An arsenic dopant on a sulfur site (AsS) in Ga2TeS4 in I4/m was studied in HSE06 hybrid DFT, where its (+/0) level relative to the valence band maximum equals 0.22 eV, its (+/0) level's depth below the conduction band minimum equals 2.36 eV, its (0/−) level relative to the valence band maximum equals 0.56 eV and its (0/−) level's depth below the conduction band minimum equals 2.02 eV.
A tellurium self-interstitial (Te_i) in Sn2TeSe6 in C2/m was studied in HSE06 hybrid DFT, where its (4+/3+) level relative to the valence band maximum equals 0.49 eV and its (4+/3+) level's depth below the conduction band minimum equals 0.10 eV.
An arsenic dopant on a silicon site (AsSi) in La2SiO5 in P21/c was studied in r2SCAN with HSE06 band edges, where its (+/−) level relative to the valence band maximum equals 3.47 eV, its (+/−) level's depth below the conduction band minimum equals 2.77 eV, its (−/3−) level relative to the valence band maximum equals 4.81 eV and its (−/3−) level's depth below the conduction band minimum equals 1.42 eV.
N vacancy in PtO2N2 in R-3m was studied in r2SCAN+rVV10 with HSE06 band edges, where its (+/0) level relative to the valence band maximum equals 0.87 eV, its (+/0) level's depth below the conduction band minimum equals 2.48 eV, its (0/−) level relative to the valence band maximum equals 2.28 eV and its (0/−) level's depth below the conduction band minimum equals 1.07 eV.
N on Si's site in orthorhombic BeSiN2 in Pna21 was studied in HSE06 hybrid DFT, where its (+/0) level relative to the valence band maximum equals 2.80 eV, its (+/0) level's depth below the conduction band minimum equals 3.70 eV, its (0/−) level relative to the valence band maximum equals 3.40 eV, its (0/−) level's depth below the conduction band minimum equals 3.11 eV, its (−/2−) level relative to the valence band maximum equals 4.61 eV and its (−/2−) level's depth below the conduction band minimum equals 1.89 eV.
Li on Be's site next to a vacancy of Be in wurtzite BeO in P63mc was studied in PBE0 (remark: Li_Be–v_Be(+2) can rearrange into a lower defect; the host may rearrange around Li_Be–v_Be(+2); Li_Be–v_Be(+1) can rearrange into a lower defect; Li_Be–v_Be can rearrange into a lower defect), where its (2+/+) level relative to the valence band maximum equals 0.47 eV.
Within r2SCAN with HSE06 band edges, a titanium dopant on a tantalum site (TiTa) in wolframite InTaO4 in P2/c is found to have a (3+/2+) level relative to the valence band maximum of 0.66 eV, a (3+/2+) level's depth below the conduction band minimum of 4.64 eV, a (0/−) level relative to the valence band maximum of 1.11 eV and a (0/−) level's depth below the conduction band minimum of 4.19 eV.
Hydrogen in an interstitial position (H_i) in Sr2InTaO6 in C2/m was studied in r2SCAN with HSE06 band edges (remark: further charges may be stable), where its (+/−) level relative to the valence band maximum equals 4.17 eV and its (+/−) level's depth below the conduction band minimum equals 1.55 eV.
The vacancy-arsenic pair (VSi–AsSi) in 4H-SiC was studied in HSE06 hybrid DFT (remark: As_Si–v_Si(+1) can rearrange into a lower defect; As_Si–v_Si(0) can rearrange into a lower defect; As_Si–v_Si can rearrange into a lower defect), where its (+/0) level relative to the valence band maximum equals 0.79 eV and its (+/0) level's depth below the conduction band minimum equals 2.35 eV.
A potassium self-interstitial (K_i) in KTbS2 in R-3m was studied in HSE06 hybrid DFT (remark: 4f levels left out), where its (+/0) level relative to the valence band maximum equals 3.13 eV and its (+/0) level's depth below the conduction band minimum equals 0.06 eV.
In on Zn's site in wurtzite ZnS in P63mc was studied in DD-RSH-CAM (remark: further charges may be stable), where its (+/−) level relative to the valence band maximum equals 3.65 eV and its (+/−) level's depth below the conduction band minimum equals 0.51 eV.
Within r2SCAN with HSE06 band edges, a vacant gallium site (VGa) in CdGa4P4S in R3m (at (0, 0, 0.59), Wyckoff 3a) (remark: further charges may be stable) is found to have a (+/0) level relative to the valence band maximum of 0.44 eV, a (+/0) level's depth below the conduction band minimum of 1.92 eV, a (0/−) level relative to the valence band maximum of 0.61 eV, a (0/−) level's depth below the conduction band minimum of 1.75 eV, a (2−/3−) level relative to the valence band maximum of 1.33 eV and a (2−/3−) level's depth below the conduction band minimum of 1.03 eV.
A strontium dopant on a silver site (SrAg) in Ag6Mo10O33 in P-1 (Wyck. 2i, x/a = 0.16, y/b = 0.48, z/c = 0.21) was studied in HSE06 hybrid DFT (remark: further charges may be stable), where its (+/0) level relative to the valence band maximum equals 2.65 eV and its (+/0) level's depth below the conduction band minimum equals 0.47 eV.
Within r2SCAN+rVV10 with HSE06 band edges, hydrogen in an interstitial position (H_i) in InSbSe in Pm is found to have a (+/−) level relative to the valence band maximum of 0.74 eV and a (+/−) level's depth below the conduction band minimum of 0.62 eV.
The vacancy-copper pair (VO–CuZn) in zincite (ZnO) was studied in HSE06 hybrid DFT, where its (2+/+) level relative to the valence band maximum equals 1.59 eV, its (2+/+) level's depth below the conduction band minimum equals 0.94 eV, its (+/−) level relative to the valence band maximum equals 1.94 eV and its (+/−) level's depth below the conduction band minimum equals 0.59 eV.
Hydrogen in an interstitial position (H_i) in witherite (BaCO3) in Pnma was studied in r2SCAN with HSE06 band edges, where its (+/−) level relative to the valence band maximum equals 3.47 eV and its (+/−) level's depth below the conduction band minimum equals 2.80 eV.
A vacant barium site (VBa) in BaSr2GaO4F in I4/mcm was studied in HSE06 hybrid DFT (remark: further charges may be stable), where its (2+/0) level relative to the valence band maximum equals 0.02 eV, its (2+/0) level's depth below the conduction band minimum equals 5.71 eV, its (0/2−) level relative to the valence band maximum equals 1.15 eV and its (0/2−) level's depth below the conduction band minimum equals 4.58 eV.
A strontium-on-barium antisite defect (SrBa) in Ba2SrO3 in Immm was studied in r2SCAN with HSE06 band edges, where its (+/0) level relative to the valence band maximum equals 0.11 eV and its (+/0) level's depth below the conduction band minimum equals 3.43 eV.
Within HSE06 hybrid DFT, the hydrogen-phosphorus pair (H_i–P_Si) in β-Si3N4 (remark: some electrons of P_Si–H_i(-4) may be the host's own; P_Si–H_i(-4) may not be converged) is found to have a (2−/4−) level relative to the valence band maximum of 5.33 eV and a (2−/4−) level's depth below the conduction band minimum of 0.44 eV.
Within HSE06 hybrid DFT, As on Te's site next to As on Te's site in zinc-blende CdTe in F-43m (remark: a lower state of As_Te–As_Te(-1) may be missing; a lower state of As_Te–As_Te(+1) may be missing) is found to have a (+/−) level relative to the valence band maximum of 0.54 eV and a (+/−) level's depth below the conduction band minimum of 0.98 eV.
Within HSE06 hybrid DFT, a lithium dopant on a zinc site (LiZn) in Zn2TeSe in Cm (at (0.75, 0, 0.22), Wyckoff 2a) is found to have a (0/−) level relative to the valence band maximum of 0.05 eV and a (0/−) level's depth below the conduction band minimum of 2.05 eV.
Within HSE06 hybrid DFT, a tin dopant on an arsenic site (SnAs) in BaGe2As2 in P42mc is found to have a (0/−) level relative to the valence band maximum of 0.36 eV and a (0/−) level's depth below the conduction band minimum of 0.34 eV.
Within DD-RSH-CAM, a vacant antimony site (VSb) in HgGa4Sb4Te in R3m (at (0, 0, 0.05), Wyckoff 3a) (remark: further charges may be stable) is found to have a (+/0) level relative to the valence band maximum of 0.12 eV, a (+/0) level's depth below the conduction band minimum of 0.57 eV, a (0/−) level relative to the valence band maximum of 0.33 eV and a (0/−) level's depth below the conduction band minimum of 0.36 eV.
A vacant tellurium site (VTe) in ScInTe3 in Cmc21 (at (0, 0.06, 0.75), Wyckoff 4a) was studied in HSE06 hybrid DFT (remark: further charges may be stable), where its (2+/0) level relative to the valence band maximum equals 0.21 eV, its (2+/0) level's depth below the conduction band minimum equals 0.95 eV, its (0/2−) level relative to the valence band maximum equals 1.12 eV and its (0/2−) level's depth below the conduction band minimum equals 0.04 eV.